r2SCAN gives ordered Mg₀.₄Zn₀.₆O (Imm2) (-4.5% biaxial strain in the (001) plane, other dimensions held) a strain energy of 49.74 meV atom⁻¹ and a direction-averaged in-plane stress σ_ip (positive for tension) of -16.25 GPa.

r2SCAN predicts that Ga₄Al₂P₃As₃ (P-4m2) (+3% uniaxial strain along [100]) has a strain energy of 7.600 meV atom⁻¹ and a uniaxial stress (tension positive) of 3.709 GPa.

MACE-MPA-0 (machine-learned potential) gives Ti₄PtNiAl₆ (Imm2) (-0.5% biaxial strain in the (001) plane) a strain energy of 0.415 meV atom⁻¹ and a direction-averaged in-plane stress σ_ip (positive for tension) of -0.884 GPa.

PET-OMat-S (machine-learned potential) gives K3In2Br5 (I4/mmm) (+2.25% shear strain between [110] and [001]) a strain energy of 0.259 meV atom⁻¹ and a shear stress of 0.100 GPa.

OFR2 predicts that ZrAl3-type Pd₃In (I4/mmm) (-2% biaxial strain in the (100) plane) has a strain energy of 8.441 meV atom⁻¹ and a direction-averaged in-plane stress σ_ip (positive for tension) of -4.545 GPa.

PET-OMAD-S (machine-learned potential) gives Si₄C₃Ge (I-42m) (+1.6% uniaxial strain along [001]) a strain energy of 2.118 meV atom⁻¹ and a uniaxial stress (tension positive) of 3.444 GPa.

r²SCAN+D3(BJ) gives FeNb2S6 (Cm) (+1.6% uniaxial strain along [010], other dimensions held) a strain energy of 2.501 meV atom⁻¹ and a uniaxial stress (tension positive) of 2.714 GPa.

r²SCAN+D3(BJ) gives WTiS₂Se₂ (P-6m2) (+1.2% biaxial strain in the (0001) plane) a strain energy of 3.828 meV atom⁻¹ and a direction-averaged in-plane stress σ_ip (positive for tension) of 2.647 GPa.

PBEsol predicts that scheelite-type SrMoO4 (I41/a) (+4.5% biaxial strain in the (100) plane) has a strain energy of 17.38 meV atom⁻¹ and a direction-averaged in-plane stress σ_ip (positive for tension) of 4.089 GPa.

Stillinger-Weber (force field) gives zinc-blende ZnSe (F-43m) (+2% biaxial strain in the (110) plane) a strain energy of 6.038 meV atom⁻¹ and a direction-averaged in-plane stress σ_ip (positive for tension) of 2.137 GPa.

PET-OMat-S (machine-learned potential) gives lanthanum monosilicate (La₂SiO₅) (C2/c) (+3% biaxial strain in the (001) plane, other dimensions held) a strain energy of 18.94 meV atom⁻¹ and a direction-averaged in-plane stress σ_ip (positive for tension) of 5.826 GPa.

rev-vdW-DF2 gives Sn₂Ge₃SeTe₄ (R3m) (-2.4% biaxial strain in the (11-20) plane, other dimensions held) a strain energy of 9.710 meV atom⁻¹ and a direction-averaged in-plane stress σ_ip (positive for tension) of -2.342 GPa.